DFT results

[r2SCAN meta-GGA] ZrSrTeO6 (P312), at 300 K: phonon frequency at 50% of cumulative κ_lat (grain size 100 nm) = 72 1/cm, phonon frequency at 90% of cumulative κ_lat (grain size 100 nm) = 242 1/cm
[r2SCAN meta-GGA] Zn2MgTeO6 (C2/c), at 600 K: phonon frequency at 50% of cumulative κ_lat (grain size 100 nm) = 60 1/cm, phonon frequency at 90% of cumulative κ_lat (grain size 100 nm) = 237 1/cm
[r2SCAN+rVV10] HgCdTe2 (I-42d), at 300 K: phonon frequency at 50% of cumulative κ_lat (grain size 100 nm) = 31 1/cm, phonon frequency at 90% of cumulative κ_lat (grain size 100 nm) = 81 1/cm
[r2SCAN meta-GGA] ScTaO4 (Pnc2), at 600 K: phonon frequency at 50% of cumulative κ_lat (grain size 100 nm) = 81 1/cm, phonon frequency at 90% of cumulative κ_lat (grain size 100 nm) = 277 1/cm
[r2SCAN meta-GGA] SrSnSi3O9 (P-6c2), at 600 K: phonon frequency at 50% of cumulative κ_lat (grain size 100 nm) = 70 1/cm, phonon frequency at 90% of cumulative κ_lat (grain size 100 nm) = 356 1/cm
[r2SCAN meta-GGA] Hf3O3N2 (Cmcm), at 600 K: phonon frequency at 50% of cumulative κ_lat (grain size 100 nm) = 81 1/cm, phonon frequency at 90% of cumulative κ_lat (grain size 100 nm) = 247 1/cm
[r2SCAN+rVV10] CuH2Se2O6 (P21/c), at 300 K: phonon frequency at 50% of cumulative κ_lat (grain size 100 nm) = 54 1/cm, phonon frequency at 90% of cumulative κ_lat (grain size 100 nm) = 236 1/cm
[r2SCAN meta-GGA] MgTeO4 (P2/c), at 600 K: phonon frequency at 50% of cumulative κ_lat (grain size 100 nm) = 105 1/cm, phonon frequency at 90% of cumulative κ_lat (grain size 100 nm) = 377 1/cm
[r2SCAN meta-GGA] AlCaGeF (P4/nmm), at 300 K: phonon frequency at 50% of cumulative κ_lat (grain size 100 nm) = 106 1/cm, phonon frequency at 90% of cumulative κ_lat (grain size 100 nm) = 278 1/cm
[r2SCAN meta-GGA] Er2SiO4S (Cmce), at 300 K: phonon frequency at 50% of cumulative κ_lat (grain size 100 nm) = 61 1/cm, phonon frequency at 90% of cumulative κ_lat (grain size 100 nm) = 268 1/cm
[r2SCAN meta-GGA] Tb3Cu3Sb4 (I-43d), at 300 K: phonon frequency at 50% of cumulative κ_lat (grain size 100 nm) = 49 1/cm, phonon frequency at 90% of cumulative κ_lat (grain size 100 nm) = 124 1/cm
[r2SCAN meta-GGA] Zn(IO3)2 (P21), at 300 K: phonon frequency at 50% of cumulative κ_lat (grain size 100 nm) = 44 1/cm, phonon frequency at 90% of cumulative κ_lat (grain size 100 nm) = 136 1/cm
[r2SCAN+U] SnCrGaO6 (P42nm), at 300 K: phonon frequency at 50% of cumulative κ_lat (grain size 100 nm) = 106 1/cm, phonon frequency at 90% of cumulative κ_lat (grain size 100 nm) = 263 1/cm
[r2SCAN+U] Li2FeSiO4 (Pmn21), at 600 K: phonon frequency at 50% of cumulative κ_lat (grain size 100 nm) = 85 1/cm, phonon frequency at 90% of cumulative κ_lat (grain size 100 nm) = 242 1/cm
[r2SCAN+U] LiMnO(AsO4) (P-1), at 600 K: phonon frequency at 50% of cumulative κ_lat (grain size 100 nm) = 97 1/cm, phonon frequency at 90% of cumulative κ_lat (grain size 100 nm) = 520 1/cm
[r2SCAN meta-GGA] BaH2 (Pnma), at 300 K: phonon frequency at 50% of cumulative κ_lat (grain size 100 nm) = 70 1/cm, phonon frequency at 90% of cumulative κ_lat (grain size 100 nm) = 103 1/cm